{"compound": "Ge3Si", "space_group": "Cm", "method": "PET-OMAD-S (machine-learned potential)", "cell volume V [Å³]": 527.0, "number of atoms in the cell": 24, "volume per atom [Å³]": 21.96}
{"compound": "MgIn5O8", "space_group": "F-43m", "method": "hybrid DFT (HSE06)", "conventional cell volume (56 atoms) [Å³]": 754.6, "volume per atom [Å³]": 13.48}
{"compound": "rock-salt cadmium(II) sulfide", "space_group": "Fm-3m", "method": "optB88-vdW", "volume of the conventional unit cell (8 atoms) [Å³]": 167.2}
{"compound": "LiPbN", "space_group": "P42/mmc", "method": "DFT (PBE)", "cell volume V [Å³]": 103.9, "number of formula units Z": 2}